Simulation summary

Formula & Space group & Method & Result \\
\hline
HfZrBiAs & No. 186 & r2SCAN & reflectance (450 nm) 50 %; reflectance (550 nm) 44 %; reflectance (633 nm) 45 %; reflectance (650 nm) 44 % \\
Tb$_{2}$CuGe$_{4}$O$_{12}$ & No. 2 & r²SCAN+U & Curie Weiss temperature without 4f moments -0.85 K \\
Sc$_{4}$AuC$_{2}$As & No. 187 & r2SCAN & mean Bader basin volume (Sc) 10.2 Å³; mean Bader basin volume (Au) 28.3 Å³; mean Bader basin volume (C) 18.3 Å³; mean Bader basin volume (As) 26.7 Å³ \\
La$_{3}$Ni$_{2}$Zn$_{2}$Si$_{4}$ & No. 71 & r2SCAN & bulk modulus 96 GPa \\
Na$_{3}$Li$_{3}$TePo$_{2}$ & No. 44 & PET-MAD-S 1.6 (machine-learned potential) & transverse speed of sound in a polycrystal 1.583 km/s; elastic Debye temperature 171.1 K \\
ZnCr$_{2}$O$_{4}$ & No. 227 & RPBE & elastic constant C33 234 GPa; elastic constant C44 75.3 GPa; elastic constant C66 75.3 GPa \\
BaCoGe & No. 129 & r²SCAN+rVV10 & net moment 0.0 μB per atom \\
CaScO(BO$_{3}$) & No. 62 & r2SCAN & bulk over shear modulus 2.21; longitudinal sound speed 7.71 km/s; transverse sound speed 4.09 km/s; mean sound speed 4.57 km/s; Debye temperature 603 K; minimum lattice thermal conductivity 1.7 W/(m K) \\